| formula | space group | system | method | Seebeck coefficient at 600 K (doping 1e+18 per cm³) [μV/K] | Seebeck coefficient at 600 K (doping 1e+19 per cm³) [μV/K] | Seebeck coefficient at 600 K (doping 1e+20 per cm³) [μV/K] | Seebeck coefficient at 600 K (doping 1e+21 per cm³) [μV/K] |
|---|---|---|---|---|---|---|---|
| hexagonal CsDyS₂ | P6₃/mmc | n-type carriers | DFT-HSE06 | -602 | -404 | -213 | -64 |